Computed values

SCAN+rVV10 predicts that MgPb$_3$Sn$_2$Te$_6$ in #12 (remark: doubtful: it includes the strain energy of another functional's geometry) has an E$_{form}$ of -0.40 eV atom⁻¹. r²SCAN+rVV10 gives In4GeBi4 in I4/m a magnetic moment of 0.00 Bohr magnetons per atom. r2SCAN gives Nd3AgSiS7 in P63 (at 300 K) a median group velocity of heat-carrying phonons along the direction of highest thermal conductivity of 1.8 km/s and a median relaxation time τ of the heat carriers in the direction of maximum thermal conductivity of 10 ps. r²SCAN+rVV10 predicts that KBiGeTe$_3$ in #156 has a nearest-neighbour bond length d(Ge–Te) of 2.91 Å, a nearest-neighbour bond length d(Bi–Te) of 3.14 Å and a nearest-neighbour bond length d(K–Te) of 3.48 Å.